Task: estimate the r2SCAN meta-GGA result for perovskite-type ErRh₃B.
Answer: avg. Bader vol. (Er) 13.7 Å³, avg. Bader vol. (Rh) 17.2 Å³ and avg. Bader vol. (B) 6.4 Å³

Q: What does r2SCAN+rVV10 give for C₁₆H₂₀Cl₂NiO₁₀ (P1̄, no. 2)?
A: The avg. Bader vol. (Ni) is 8.8 Å³, the avg. Bader vol. (H) is 4.5 Å³, the avg. Bader vol. (C) is 9.4 Å³, the avg. Bader vol. (O) is 15.0 Å³ and the avg. Bader vol. (Cl) is 31.3 Å³.

Task: estimate the r2SCAN meta-GGA result for Ca₅AuZn₂ (I4/mcm, no. 140).
Answer: avg. Bader vol. (Ca) 17.8 Å³, avg. Bader vol. (Au) 60.5 Å³ and avg. Bader vol. (Zn) 39.2 Å³

Q: What does r2SCAN+rVV10 give for Y₃ScSb₄ (Cmmm, no. 65)?
A: The avg. Bader vol. (Y) is 16.7 Å³, the avg. Bader vol. (Sc) is 12.7 Å³ and the avg. Bader vol. (Sb) is 41.3 Å³.

Q: What does r2SCAN+U give for Sr₂FeMoO₆ (C2/m, no. 12)?
A: The avg. Bader vol. (Sr) is 15.7 Å³, the avg. Bader vol. (Fe) is 7.4 Å³, the avg. Bader vol. (Mo) is 8.9 Å³ and the avg. Bader vol. (O) is 12.6 Å³.

Task: estimate the r2SCAN meta-GGA result for La2Zn5Ga3 (Ibam).
Answer: avg. Bader vol. (La) 22.9 Å³, avg. Bader vol. (Zn) 17.6 Å³ and avg. Bader vol. (Ga) 20.2 Å³

Task: estimate the r2SCAN meta-GGA result for Co₃Ni (Cmmm, no. 65).
Answer: avg. Bader vol. (Co) 10.6 Å³ and avg. Bader vol. (Ni) 10.9 Å³

Task: estimate the r2SCAN+rVV10 result for 6H-CdI₂ (P3m1, no. 156).
Answer: avg. Bader vol. (Cd) 18.6 Å³ and avg. Bader vol. (I) 44.4 Å³